DFT results

Calculations on a film of hafnium oxide (010) (Pbca) on tungsten disilicide (001) (I4/mmm) with r2SCAN+rVV10 (remark: an idealized interface; this method failed its lab check) yield a frozen-ion inverse interfacial capacitance of -0.8 m²/F and a clamped-ion EOT penalty of -0.3 Å. With r²SCAN, we obtain for CaNbRu (P4/nmm, tetragonal) a formation enthalpy of -0.10 eV atom⁻¹. With mBJ, we obtain for PbSn2Te3 (Immm) a computed direct band gap of 0.495 eV. With DFT-LDA, we obtain for ZrTiSi (I4/mmm, tetragonal) ((001) in-plane biaxial strain of +1.2%) a density of states N(E) averaged over approximately EF ± 0.2 eV of 0.898 states/eV per atom, an E_strain of 4.539 meV atom⁻¹ and a mean in-plane stress (negative in compression) of 3.529 GPa. With r2SCAN shifted to the HSE06 gap, we obtain for OsGa2 (Fddd, orthorhombic) a zero-frequency electronic refractive index of 4.36, an electronic contribution to the dielectric constant of 19.0, a n at 589 nm of 6.37, a long-wavelength birefringence of 0.240, a 589 nm birefringence of 1.244 and a direct absorption onset at α = 1 μm⁻¹ of 1.58 eV. Calculations on LaRuZn11 (C2/m, monoclinic) with r²SCAN yield a nearest-neighbour Ru–Zn distance of 2.54 Å, a Zn–Zn nearest-neighbor distance of 2.54 Å and a nearest-neighbour La–Zn distance of 3.20 Å. Calculations on Ta12Cr(10-11) (R-3m, rhombohedral) (9.2 Å thick film) with PBEsol+DMFT yield a largest long-lived d-shell local moment in the paramagnetic state of 0.314 Bohr magnetons, a largest instantaneous d-electron local moment of 1.969 Bohr magnetons and a mass enhancement m*/m of 1.036. With r²SCAN, we obtain for Dy2NiAs2 (P63/mmc, hexagonal) an ωp of 2.07 eV, a r.m.s. Fermi speed of 3.87 ×10⁵ m/s, a λ × ρ0 of 47.6 ×10⁻¹⁶ Ω m², a minimum plasma frequency of 1.61 eV, a maximum plasma frequency of 2.27 eV and a product of bulk resistivity and mean free path (ρ0λ) along the optimal axis of 41.1 ×10⁻¹⁶ Ω m². With r²SCAN, we obtain for CaMgAl (Imma, orthorhombic) a shear elastic modulus of 33 GPa and a Young's modulus (Y) of 78 GPa. Calculations on Ni7As2Te(100) (I4/mmm, tetragonal) (7.6 Å thick film) with r2SCAN+rVV10 (remark: doubtful: it includes the strain energy of another functional's geometry) yield a specific surface energy of 1.10 J/m2. Calculations on ordered Sr0.5Ca0.5SnO3 (Pmn21, orthorhombic) (temperature: 600 K) with r²SCAN yield a frequency at 50% cumulative lattice thermal conductivity for 100 nm grains of 71 1/cm and a frequency at 90% cumulative lattice thermal conductivity for 100 nm grains of 458 1/cm. Calculations on Sc12Cu6Sn (Im-3, cubic) with r²SCAN yield an ωp of 1.85 eV, a r.m.s. Fermi speed of 1.64 ×10⁵ m/s and a λ × ρ0 of 26.9 ×10⁻¹⁶ Ω m².